r2SCAN with spin–orbit coupling run on cubic Cr2GeS4 [Fd-3m] finished: spin magnetisation = 0.51 T
r2SCAN with spin–orbit coupling run on tetragonal HfMoO4 [I4_1/amd] finished: spin magnetisation = 0.37 T
r2SCAN with spin–orbit coupling run on tetragonal TiV4Fe5 [P4/mmm] finished: spin magnetisation = 0.34 T
r2SCAN with spin–orbit coupling run on CrMn2Ir [P4/mmm] finished: spin magnetisation = 0.95 T
r2SCAN with spin–orbit coupling run on monoclinic RbCuMnBr6 [C2] finished: spin magnetisation = 0.20 T
r2SCAN with spin–orbit coupling run on Mn3VS6 [R3] finished: spin magnetisation = 0.92 T
r2SCAN with spin–orbit coupling run on tetragonal MnNiCu2 [I4/mmm] finished: spin magnetisation = 1.08 T
r2SCAN with spin–orbit coupling run on monoclinic Cu(IO3)2 [P2_1/m] finished: spin magnetisation = 0.09 T
r2SCAN with spin–orbit coupling run on monoclinic VTeI [P2_1/m] finished: spin magnetisation = 0.27 T
r2SCAN with spin–orbit coupling run on hexagonal Zr3Fe2In3 [P-62m] finished: spin magnetisation = 0.18 T
r2SCAN with spin–orbit coupling run on tetragonal Co6AlGe [P4/mmm] finished: spin magnetisation = 1.17 T
r2SCAN with spin–orbit coupling run on orthorhombic CrFe2Ni [Cmm2] finished: spin magnetisation = 1.36 T